Calculated properties

Na3Ga(PO4)2 in P-1, No. 2
functional: r2SCAN shifted to the HSE06 gap
photon energy at which the direct absorption coefficient reaches 1 μm⁻¹: 7.10 eV
calculated offset of the absorption onset above the band gap: 0.89 eV
photon energy at which the direct absorption coefficient reaches 10 μm⁻¹: 7.85 eV
optical absorption coefficient for vertical transitions at a wavelength of 589 nm: 0.00 per μm
ideal solar cell efficiency for a 0.5 μm thick absorber with direct absorption only: 0.0 %

NaAlSiS4 in Cmcm, No. 63
functional: r2SCAN shifted to the HSE06 gap
photon energy at which the direct absorption coefficient reaches 1 μm⁻¹: 4.25 eV
calculated offset of the absorption onset above the band gap: 0.79 eV
photon energy at which the direct absorption coefficient reaches 10 μm⁻¹: 5.11 eV
optical absorption coefficient for vertical transitions at a wavelength of 589 nm: 0.00 per μm
ideal solar cell efficiency for a 0.5 μm thick absorber with direct absorption only: 0.0 %

Al2SnO5 in Cmcm, No. 63
functional: r2SCAN shifted to the HSE06 gap
photon energy at which the direct absorption coefficient reaches 1 μm⁻¹: 5.45 eV
calculated offset of the absorption onset above the band gap: 0.35 eV
photon energy at which the direct absorption coefficient reaches 10 μm⁻¹: 6.03 eV
optical absorption coefficient for vertical transitions at a wavelength of 589 nm: 0.00 per μm
ideal solar cell efficiency for a 0.5 μm thick absorber with direct absorption only: 0.0 %

C15H13N3OS2 in P-1, No. 2
functional: r2SCAN+rVV10 shifted to the HSE06 gap
photon energy at which the direct absorption coefficient reaches 1 μm⁻¹: 4.12 eV
calculated offset of the absorption onset above the band gap: 0.05 eV
photon energy at which the direct absorption coefficient reaches 10 μm⁻¹: 4.28 eV
optical absorption coefficient for vertical transitions at a wavelength of 589 nm: 0.00 per μm
ideal solar cell efficiency for a 0.5 μm thick absorber with direct absorption only: 0.0 %

C12H18BrNO3 in P21, No. 4
functional: r2SCAN+rVV10 shifted to the HSE06 gap
photon energy at which the direct absorption coefficient reaches 1 μm⁻¹: 4.65 eV
calculated offset of the absorption onset above the band gap: 0.22 eV
photon energy at which the direct absorption coefficient reaches 10 μm⁻¹: 4.65 eV
optical absorption coefficient for vertical transitions at a wavelength of 589 nm: 0.00 per μm
ideal solar cell efficiency for a 0.5 μm thick absorber with direct absorption only: 0.0 %

C14H20N2NiO8S2 in P-1, No. 2
functional: r2SCAN+rVV10 shifted to the HSE06 gap
photon energy at which the direct absorption coefficient reaches 1 μm⁻¹: 4.22 eV
calculated offset of the absorption onset above the band gap: 0.30 eV
photon energy at which the direct absorption coefficient reaches 10 μm⁻¹: 4.40 eV
optical absorption coefficient for vertical transitions at a wavelength of 589 nm: 0.00 per μm
ideal solar cell efficiency for a 0.5 μm thick absorber with direct absorption only: 0.0 %

C6H12CaO14P2 in P-1, No. 2
functional: r2SCAN+rVV10 shifted to the HSE06 gap
photon energy at which the direct absorption coefficient reaches 1 μm⁻¹: 4.80 eV
calculated offset of the absorption onset above the band gap: 0.06 eV
photon energy at which the direct absorption coefficient reaches 10 μm⁻¹: 4.84 eV
optical absorption coefficient for vertical transitions at a wavelength of 589 nm: 0.00 per μm
ideal solar cell efficiency for a 0.5 μm thick absorber with direct absorption only: 0.0 %

orthorhombic copper germanate
functional: r2SCAN+rVV10 shifted to the HSE06 gap
photon energy at which the direct absorption coefficient reaches 1 μm⁻¹: 3.91 eV
calculated offset of the absorption onset above the band gap: 0.03 eV
photon energy at which the direct absorption coefficient reaches 10 μm⁻¹: 3.94 eV
optical absorption coefficient for vertical transitions at a wavelength of 589 nm: 0.00 per μm
ideal solar cell efficiency for a 0.5 μm thick absorber with direct absorption only: 0.1 %

Fr2Al2As2O7 in Imm2, No. 44
functional: r2SCAN shifted to the HSE06 gap
photon energy at which the direct absorption coefficient reaches 1 μm⁻¹: 5.02 eV
calculated offset of the absorption onset above the band gap: 0.26 eV
photon energy at which the direct absorption coefficient reaches 10 μm⁻¹: 5.51 eV
optical absorption coefficient for vertical transitions at a wavelength of 589 nm: 0.00 per μm
ideal solar cell efficiency for a 0.5 μm thick absorber with direct absorption only: 0.0 %

C22H22MnN8O6S2 in P-1, No. 2
functional: r2SCAN+rVV10 shifted to the HSE06 gap
photon energy at which the direct absorption coefficient reaches 1 μm⁻¹: 3.60 eV
calculated offset of the absorption onset above the band gap: 0.84 eV
photon energy at which the direct absorption coefficient reaches 10 μm⁻¹: 4.83 eV
optical absorption coefficient for vertical transitions at a wavelength of 589 nm: 0.00 per μm
ideal solar cell efficiency for a 0.5 μm thick absorber with direct absorption only: 0.7 %

Rb2NpBr4Cl2 in C2/m
functional: r2SCAN+rVV10 shifted to the HSE06 gap
photon energy at which the direct absorption coefficient reaches 1 μm⁻¹: 3.31 eV
calculated offset of the absorption onset above the band gap: 0.25 eV
photon energy at which the direct absorption coefficient reaches 10 μm⁻¹: 4.27 eV
optical absorption coefficient for vertical transitions at a wavelength of 589 nm: 0.00 per μm
ideal solar cell efficiency for a 0.5 μm thick absorber with direct absorption only: 1.2 %

scheelite-type barium molybdate
functional: r2SCAN shifted to the HSE06 gap
photon energy at which the direct absorption coefficient reaches 1 μm⁻¹: 5.69 eV
calculated offset of the absorption onset above the band gap: 0.10 eV
photon energy at which the direct absorption coefficient reaches 10 μm⁻¹: 5.82 eV
optical absorption coefficient for vertical transitions at a wavelength of 589 nm: 0.00 per μm
ideal solar cell efficiency for a 0.5 μm thick absorber with direct absorption only: 0.0 %

Cu2UO2(AsO4)2 in C2/m, No. 12
functional: r2SCAN shifted to the HSE06 gap
photon energy at which the direct absorption coefficient reaches 1 μm⁻¹: 4.10 eV
calculated offset of the absorption onset above the band gap: 0.06 eV
photon energy at which the direct absorption coefficient reaches 10 μm⁻¹: 4.36 eV
optical absorption coefficient for vertical transitions at a wavelength of 589 nm: 0.00 per μm
ideal solar cell efficiency for a 0.5 μm thick absorber with direct absorption only: 0.0 %

C4H8N6 in P21/c, No. 14
functional: r2SCAN+rVV10 shifted to the HSE06 gap
photon energy at which the direct absorption coefficient reaches 1 μm⁻¹: 4.36 eV
calculated offset of the absorption onset above the band gap: 0.07 eV
photon energy at which the direct absorption coefficient reaches 10 μm⁻¹: 4.40 eV
optical absorption coefficient for vertical transitions at a wavelength of 589 nm: 0.00 per μm
ideal solar cell efficiency for a 0.5 μm thick absorber with direct absorption only: 0.0 %

Na2PdS8O26 in P21/c
functional: r2SCAN shifted to the HSE06 gap
photon energy at which the direct absorption coefficient reaches 1 μm⁻¹: 5.15 eV
calculated offset of the absorption onset above the band gap: 1.23 eV
photon energy at which the direct absorption coefficient reaches 10 μm⁻¹: 5.18 eV
optical absorption coefficient for vertical transitions at a wavelength of 589 nm: 0.00 per μm
ideal solar cell efficiency for a 0.5 μm thick absorber with direct absorption only: 0.0 %

Rb4GeSiS6 in Cm
functional: r2SCAN+rVV10 shifted to the HSE06 gap
photon energy at which the direct absorption coefficient reaches 1 μm⁻¹: 3.91 eV
calculated offset of the absorption onset above the band gap: 0.39 eV
photon energy at which the direct absorption coefficient reaches 10 μm⁻¹: 4.79 eV
optical absorption coefficient for vertical transitions at a wavelength of 589 nm: 0.00 per μm
ideal solar cell efficiency for a 0.5 μm thick absorber with direct absorption only: 0.2 %